Simulation summary

LDA gives rocksalt indium(III) arsenide a unit cell volume (8 atoms) of 175.0 Å³.